DFT results

FeV5(PO4)6 (P1) by r²SCAN+U => total magnetic moment 3.00 μB per formula unit
Fe5NiO8 (R-3m) by DFT-PBEsol (remark: not the ground state; doubtful) => total magnetic moment 20.25 μB per formula unit
Ga2AlTaSb2O12 (P2/c) by DFT (r2SCAN) => net moment 0.00 μB/formula unit
Rb2Cu2VTe4 (C222) by r²SCAN+rVV10 => total magnetic moment 1.00 μB per formula unit
ReAlSi (P4/nmm) by DFT (r2SCAN) => total spin moment per formula unit 0.00 μB
SmNbRu2 (P4/mmm) by DFT (r2SCAN) (remark: 4f moments left out) => total magnetic moment per formula unit 0.2 μB
BeSi4O9 (C2) by DFT (r2SCAN) => magnetic moment 0.00 μB per formula unit
BaCuSi (P63/mmc) by DFT (r2SCAN) => total magnetic moment per formula unit 0.00 μB
LaPrSc2Pt4Zn2 (C222) by DFT-PBEsol (remark: another spin order may be lower) => net moment per formula unit 2.45 μB
wurtzite ZnO (P63mc) by DFT-PBEsol => magnetic moment 0.00 μB per formula unit
CaPbCrNbO6 (F-43m) by DFT (r2SCAN) (remark: another spin order may be lower) => net moment per formula unit 3.0 μB
Pt8AlGe7 (Pm) by OFR2 => total spin moment per formula unit 0.00 μB
BaTh6Pt3 (P63mc) by DFT (r2SCAN) => net moment 0.00 μB/formula unit
LaV3O9 (P21/m) by r²SCAN+D4 => total spin moment per formula unit 0.00 μB
BeAl2S4 (I-4) by hybrid DFT (HSE06) => net moment 0.00 μB/formula unit
Ti2TaVO8 (Pmm2) by rSCAN (remark: another spin order may be lower) => magnetic moment 1.94 μB per formula unit